Computed values

Q: What does r2SCAN+rVV10 give for MoW3 (P4/mmm)?
A: The cell volume is 63.28 Å³ and the number of formula units Z is 1.

Task: estimate the r2SCAN+rVV10 result for PbSe₆Br₂ (C2/m).
Answer: volume of the unit cell (18 atoms) 549.2 Å³

Task: estimate the LAK result for half-Heusler TiPtGe.
Answer: conventional cell volume (12 atoms) 216.0 Å³

Q: What does DFT-PBE give for Co₁₀Ni₁₂AlC₆ (Fm3̄m)?
A: The unit cell volume (Z = 4) is 1099 Å³.

Task: estimate the rev-vdW-DF2 result for FeWS₃Se (P3m1).
Answer: volume of the conventional unit cell (Z = 1) 105.6 Å³

Q: What does DFT-r2SCAN give for PbCl₂ (Fm3̄m)?
A: The volume of the conventional unit cell is 343.9 Å³, the number of atoms in the cell is 12 and the volume per atom is 28.66 Å³.

Q: What does DFT-PBEsol give for LaZrSbO₆ (P312)?
A: The volume of the conventional unit cell (9 atoms) is 129.3 Å³.

Q: What does DFT-r2SCAN give for LiPaIr (P4/nmm)?
A: The volume of the unit cell (Z = 2) is 115.9 Å³ and the volume per atom is 19.31 Å³.

Task: estimate the PET-OMat-S (machine-learned potential) result for Ni₃Sn₂Sb (Cmcm).
Answer: conventional cell volume (Z = 4) 417.2 Å³

Task: estimate the DFT (LDA) result for La₃YSe₆ (P3m1).
Answer: cell volume V 277.1 Å³ and number of atoms in the cell 10

Task: estimate the DFT-r2SCAN result for ScZn₃AlO₆ (R3m).
Answer: cell volume V (hexagonal axes) 370.5 Å³ and number of formula units Z 3

Q: What does WC give for CoCu (Pm3̄m)?
A: The conventional cell volume (Z = 1) is 21.94 Å³.